DFT results

Hf3Co2Ru2Si5 (Pmm2)
functional: DFT-PBEsol
unit cell volume: 189.4 Å³
number of atoms in the cell: 12

LiY3Pd2Mg2 (R-3m)
functional: PET-OMat-S (machine-learned potential)
conventional cell volume (hexagonal axes, Z = 3): 574.7 Å³

Ba2TiSnO6 (No. 225)
functional: DFT-PBEsol
unit cell volume (40 atoms): 531.8 Å³

Cr2Sn3Ge (No. 38)
functional: optB88-vdW
volume of the conventional unit cell: 217.2 Å³
number of formula units Z: 2